Computed values

Formula; Space group; Method; NN Sc–Te separation [Å]; NN Eu–Te separation [Å]
EuSc2Te4; P2/m, monoclinic; r²SCAN+rVV10; 2.87; 3.17